First-principles data

YPt₂Cu₃ (space group P6/mmm) / DFT (r2SCAN) / unit cell volume: 95.58 Å³ / number of formula units Z: 1
Zr3Nb2MoN6 (space group P3m1) / r2SCAN+SOC / unit cell volume: 134.4 Å³ / number of formula units Z: 1
γ-PdCl₂ (space group P2₁/c) / DFT-LDA / unit cell volume (6 atoms): 117.7 Å³
CuGaS2 (space group P63/mmc) / DFT (r2SCAN) / unit cell volume: 154.0 Å³ / number of atoms in the cell: 8